Computed values

Within DFT-PBE, Heusler MnNi2Sb is found to have a total spin moment per formula unit of 3.85 μB. Within DFT-r2SCAN, AgAl3P2Te2 (P-4m2) is found to have a net magnetic moment of 0.00 μB per formula unit. PdPtNi8 (P4/m) was studied in PBEsol+SOC (remark: another spin order may be lower), where its magnetic moment per formula unit equals 5.78 μB. Ca2MnCr3O9 (P21/m) was studied in DFT-r2SCAN (remark: another spin order may be lower), where its total magnetic moment equals 10.99 μB per formula unit. Within r2SCAN+rVV10, KTl5S3 (R3) is found to have a magnetic moment of 0.00 μB/formula unit. Within r2SCAN+rVV10, Mg(IO3)2 (P21) is found to have a magnetic moment of 0.00 μB/formula unit. Cu12Fe17OsO40 (C2/m) was studied in DFT-r2SCAN, where its net moment equals 4.00 μB per formula unit. CoV (Pm-3m) was studied in rev-vdW-DF2, where its net moment equals 1.84 μB per formula unit. TiRh5 (Cmmm) was studied in DFT-r2SCAN, where its magnetic moment per formula unit equals 0.00 μB. Within DFT-r2SCAN, ThTi2O6 (C2/c) is found to have a total magnetic moment of 0.00 μB/formula unit. HfMn2N (P4/nmm) was studied in DFT-r2SCAN, where its magnetic moment per formula unit equals 0.00 μB. ErNi4Ag (F-43m) was studied in DFT-PBEsol (remark: doubtful: the run may have ended in a false, metastable or unconverged electronic or spin state; another spin order may be lower), where its magnetic moment equals 3.96 μB per formula unit. Within DFT-r2SCAN, Au4Sb2O5 (Pnna) is found to have a total spin moment of 0.00 μB per formula unit. MnBi2 (I4/mcm) was studied in r2SCAN+rVV10 (remark: the magnetic order is undecided), where its magnetic moment equals 0.00 μB per formula unit. Na4IrO4 (I4/m) was studied in LAK (remark: other calculations of this phase find no net moment), where its magnetic moment per formula unit equals 1.53 μB. Within AM05+U, NiHgF3 (Pm-3m) (remark: another spin order may be lower) is found to have a magnetic moment of 2.07 μB/formula unit. Within PBEsol+SOC, K4Co7O16 (P21) (remark: another spin order may be lower) is found to have a magnetic moment of 10.99 μB per formula unit. Within r2SCAN+rVV10, HgAu2SiTe4 (P-4) is found to have a total magnetic moment of 0.00 μB per formula unit. Within DFT-PBE, Cs2NiF6 (Fm-3m) is found to have a magnetic moment of 0.00 μB/formula unit. Within r2SCAN+rVV10, Ti2As (P63/mmc) is found to have a net moment per formula unit of 0.00 μB. Na7O2Cl3 (I4/mmm) was studied in DFT-r2SCAN, where its net moment equals 0.00 μB per formula unit. Within r2SCAN+U+rVV10, KCuCrCl6 (C2) is found to have a total magnetic moment of 0.00 μB/formula unit. LiMnSb (F-43m) was studied in r2SCAN+rVV10, where its net moment per formula unit equals 0.00 μB. Fe3Si (P63/mmc) was studied in HSEsol, where its magnetic moment equals 7.66 μB per formula unit. SrCa2Bi2 (P-3m1) was studied in r2SCAN+rVV10, where its total spin moment equals 0.00 μB/formula unit. tetragonal PbVO3 was studied in r2SCAN+U+rVV10, where its total magnetic moment equals 0.00 μB per formula unit. Cu4Fe5O9 (Pm) was studied in r2SCAN+U, where its total spin moment per formula unit equals 1.00 μB. NiOsAl2 (Fm-3m) was studied in DFT-r2SCAN, where its magnetic moment equals 0.00 μB/formula unit. LiBeP (P4/nmm) was studied in r2SCAN+rVV10, where its magnetic moment equals 0.00 μB/formula unit. Within DFT-r2SCAN, CaMn2Sb2 (P4mm) is found to have a total magnetic moment per formula unit of 0.00 μB. Within DFT (LDA), CrPtSe4 (P-3m1) (remark: another spin order may be lower) is found to have a total spin moment of 2.38 μB per formula unit. TmTaO4 (P2/c) was studied in DFT-r2SCAN (remark: 4f moments left out), where its magnetic moment equals 0.00 μB/formula unit.